Simulation summary

r²SCAN run on Mg8Sn2Si in C2/m finished: bulk modulus K = 39 GPa
r²SCAN run on Pd₃Sr₂Ba₂ in C2/m finished: electric field gradient (EFG) V_zz at barium nuclei = 3.03 ×10²¹ V/m², EFG asymmetry (Ba) = 0.86, absolute value of eQV_zz/h at the barium nucleus = 17.3 MHz, highest Ba NQR frequency = 9.66 MHz, electric field gradient (EFG) V_zz at strontium nuclei = 6.00 ×10²¹ V/m², EFG asymmetry (Sr) = 0.85
r²SCAN run on PtYCaSi₃ in Imm2 finished: reflectance at 450 nm = 45 %, reflectance at 550 nm = 40 %, reflectance at 633 nm = 48 %, reflectance at 650 nm = 48 %
r2SCAN+rVV10 shifted to the HSE06 gap run on C5H8AgBrN2 in C2/c finished: index of refraction for 589 nm light polarized perpendicular to the bc-plane = 1.75, n_b(589 nm) = 1.76, n_c(589 nm) = 1.83
r2SCAN+rVV10 with HSE06 band edges run on luzonite-type In₀.₂₅Ga₀.₇₅As, missing gallium atom, under the most favorable growth conditions for the defect finished: defect formation enthalpy with the Fermi energy at midgap = 2.59 eV
r2SCAN+U+rVV10 run on VSn₂KF₈ in P-1 finished: E_hull = 34 meV/atom, mass density = 4.28 g/cc, formation energy with SOC = -2.784 eV per atom
vdW-DF2 run on 2H-SnS₂ finished: E_f = -0.3 eV per atom [observed: formation enthalpy -153.6 kJ/mol (298 K)]
r2SCAN+U run on double perovskite In₂MnNiO₆ finished: rms displacement of In along the a axis at 298 K = 0.065 Å, root mean square displacement (RMSD) of In along the crystallographic b axis at 298 K = 0.060 Å, rms vibrational amplitude of indium in the c direction at 298 K = 0.077 Å, rms displacement of O along the a axis at 298 K = 0.075 Å, root mean square displacement (RMSD) of O along the crystallographic b axis at 298 K = 0.074 Å, rms vibrational amplitude of oxygen in the c direction at 298 K = 0.081 Å